Calculated properties

- As1 Hf1 Ni1 O6 [P42nm]: r2SCAN+U unit cell volume 188.8 Å³, number of formula units Z 2
- As1 K1 Zn1 [P-6m2]: r2SCAN cell volume 79.14 Å³, number of formula units Z 1
- Ag4SbBi [F-43m]: WC unit cell volume 492.9 Å³, number of atoms in the cell 24
- Ag1 As2 S6 Tl1 Zn2 [I-42m]: r2SCAN unit cell volume (48 atoms) 1116 Å³
- Se3 Te1 Zn4 [P-43m]: PET-OMAD-S+D3(BJ) (machine-learned potential) volume of the unit cell 183.7 Å³, number of atoms in the cell 8, volume per atom 22.96 Å³
- Cu1 Pd1 Pt6 [P4/mmm]: r2SCAN unit cell volume (Z = 1) 118.3 Å³
- Ga1 In1 P1 Sb1 [P3m1]: PET-OMat-S (machine-learned potential) volume of the conventional unit cell (4 atoms) 113.7 Å³
- C15H20BrNO3 [P21]: r2SCAN+rVV10 cell volume V (Z = 2) 722.4 Å³
- Al2 N4 Sc1 Y1 [P-42m]: PET-OMAD-S+D3(BJ) (machine-learned potential) volume of the conventional unit cell (8 atoms) 102.3 Å³
- P1 S2 Y3 [C2/m]: PBEsol cell volume V (Z = 4) 502.7 Å³
- Al1 H1 I1 [Immm]: PBEsol unit-cell volume 283.1 Å³, number of formula units Z 4
- O8 Si1 Sn3 [R-3]: MACE-MPA-0 (machine-learned potential) unit cell volume (hexagonal axes) 373.1 Å³, number of formula units Z 3
- Ga1 Mn1 O5 Sr2 [Cmc21]: r2SCAN unit cell volume 489.2 Å³, number of formula units Z 4
- Cu3 O4 Ta1 [C2/c]: r2SCAN unit cell volume 416.0 Å³, number of atoms in the cell 32
- Ga1 H4 Na1 [P42/nmc]: PBEsol conventional cell volume (12 atoms) 146.8 Å³
- As1 B2 P1 [I-42d]: HSE06 conventional cell volume 200.0 Å³, number of atoms in the cell 16, volume per atom 12.50 Å³
- Br12 Cs1 Pb4 Tl3 [Pm]: PBE unit-cell volume (20 atoms) 763.3 Å³
- RbLaPbF6 [P3]: SevenNet-0 (machine-learned potential) volume of the unit cell (9 atoms) 151.6 Å³
- Cr3Si [Pm-3n]: BEEF-vdW unit-cell volume 92.08 Å³, number of formula units Z 2
- Hf2 Nb1 O6 [P-3m1]: MACE-MPA-0 (machine-learned potential) volume of the conventional unit cell (Z = 1) 97.19 Å³
- Ho2 Sc3 Se6 [C2/m]: r2SCAN+rVV10 cell volume V (Z = 2) 504.7 Å³, volume per atom 22.94 Å³
- Ni2 Si2 Sr1 [I4/mmm]: PET-OMat-S (machine-learned potential) unit-cell volume 166.2 Å³, number of atoms in the cell 10
- Bi1 Na3 Ni2 O6 [C2/m]: r2SCAN+U volume of the unit cell 271.2 Å³, number of formula units Z 2
- Mo2 S3 Se1 [Pmc21]: PBE+D3(BJ) cell volume V 214.5 Å³, number of formula units Z 2, volume per atom 17.88 Å³
- Pm8Al3N6 [P-3m1]: r2SCAN unit-cell volume 1266 Å³, number of atoms in the cell 68
- SrCdMn2O6 [C2221]: r2SCAN+U unit cell volume 455.2 Å³, number of formula units Z 4, volume per atom 11.38 Å³
- Tc2PH [P63/mmc]: r2SCAN cell volume V (8 atoms) 86.24 Å³, volume per atom 10.78 Å³
- Ag2 Cd1 S2 Se2 Sn1 [Fmm2]: PBEsol cell volume (32 atoms) 812.6 Å³
- O1 Rb1 Tl1 [P4/nmm]: SevenNet-l3i5+D3(BJ) (machine-learned potential) cell volume V 191.4 Å³, number of formula units Z 2
- Cd3 S1 Se2 [P-3m1]: PET-MAD-S 1.6 (machine-learned potential) conventional cell volume (Z = 1) 131.9 Å³, volume per atom 21.98 Å³
- Co2 Ir1 O4 [C2221]: r2SCAN+U cell volume 616.6 Å³, number of formula units Z 8, volume per atom 11.01 Å³
- Ge4 Rh2 Sr1 [Pm]: r2SCAN volume of the unit cell 1565 Å³, number of atoms in the cell 77